{"compound": "NaMn2SbTe", "space_group": "I4_1md", "method": "HSE06", "volume of the unit cell [Å³]": 575.8, "number of formula units Z": 4, "volume per atom [Å³]": 28.79}
{"compound": "Cs2BeGeSe4", "space_group": "Fddd", "method": "r2SCAN+rVV10", "unit cell volume [Å³]": 2044, "number of formula units Z": 8}
{"compound": "Mg3W2H18", "space_group": "P-3", "method": "r2SCANh", "unit cell volume [Å³]": 185.2, "number of atoms in the cell": 23}
{"compound": "Ca2Fe7O11", "space_group": "C2/m", "method": "r2SCAN+rVV10", "volume of the unit cell (Z = 2) [Å³]": 414.8, "volume per atom [Å³]": 10.37}
{"compound": "Ru3MnO8", "space_group": "C2/m", "method": "PBE", "cell volume V (24 atoms) [Å³]": 248.4, "volume per atom [Å³]": 10.35}
{"compound": "Sb3InO4Se2", "space_group": "Amm2", "method": "PBE", "unit cell volume [Å³]": 362.2, "number of atoms in the cell": 20}
{"compound": "AlGa3S4Br4", "space_group": "Cm", "method": "rVV10", "unit cell volume (24 atoms) [Å³]": 620.1}
{"compound": "GeSi3", "space_group": "R3m", "method": "PET-MAD-S 1.6 (machine-learned potential)", "unit cell volume (hexagonal axes) [Å³]": 498.2, "number of formula units Z": 6}
{"compound": "Ba2Zn2As2O", "space_group": "I4/mmm", "method": "MACE-MPA-0 (machine-learned potential)", "cell volume [Å³]": 330.2, "number of formula units Z": 2}
{"compound": "Sc4PtCu2Ga", "space_group": "R-3m", "method": "r2SCAN", "unit-cell volume (hexagonal axes, 24 atoms) [Å³]": 421.9}
{"compound": "VCrFe", "space_group": "P4/nmm", "method": "LAK", "remark": "doubtful", "unit-cell volume [Å³]": 76.97, "number of formula units Z": 2, "volume per atom [Å³]": 12.83}
{"compound": "Y12Co6Cu", "space_group": "Im-3", "method": "r2SCAN", "conventional cell volume [Å³]": 900.2, "number of formula units Z": 2, "volume per atom [Å³]": 23.69}
{"compound": "Al4Te2SeS", "space_group": "P3m1", "method": "LDA", "volume of the unit cell [Å³]": 206.7, "number of atoms in the cell": 8}
{"compound": "ZrVO3(PO4)", "space_group": "P21/c", "method": "r2SCAN", "cell volume V [Å³]": 748.0, "number of formula units Z": 4}
{"compound": "KRb3Pt2H4", "space_group": "P-4m2", "method": "r2SCAN+D3(BJ)-ATM", "unit cell volume [Å³]": 252.7, "number of formula units Z": 1, "volume per atom [Å³]": 25.27}
{"compound": "LaFe2Si2", "space_group": "I4/mmm", "method": "SevenNet-0 (machine-learned potential)", "unit cell volume (10 atoms) [Å³]": 162.9}
{"compound": "Pd2NiPt3Si4", "space_group": "Amm2", "method": "PBEsol", "cell volume V (20 atoms) [Å³]": 273.2}
{"compound": "Cs3PdO2", "space_group": "Pnnm", "method": "r2SCAN+rVV10", "unit cell volume (Z = 2) [Å³]": 338.3}
{"compound": "Mg7Sb", "space_group": "P-6m2", "method": "LDA", "volume of the unit cell [Å³]": 173.9, "number of atoms in the cell": 8}
{"compound": "Cr6NiPt", "space_group": "Pm-3", "method": "HSE06", "unit cell volume [Å³]": 93.76, "number of atoms in the cell": 8, "volume per atom [Å³]": 11.72}
{"compound": "Mn2RhH", "space_group": "I-4m2", "method": "r2SCAN", "volume of the unit cell (Z = 2) [Å³]": 91.76, "volume per atom [Å³]": 11.47}
{"compound": "Sr2YCu2NiO7", "space_group": "Ima2", "method": "r2SCAN+U", "volume of the unit cell (Z = 4) [Å³]": 666.1}
{"compound": "Hf2NSe", "space_group": "R3m", "method": "PBEsol", "cell volume V (hexagonal axes, Z = 3) [Å³]": 179.8}
{"compound": "LuAlSi2", "space_group": "P-3m1", "method": "SevenNet-l3i5 (machine-learned potential)", "unit cell volume [Å³]": 153.5, "number of atoms in the cell": 8, "volume per atom [Å³]": 19.19}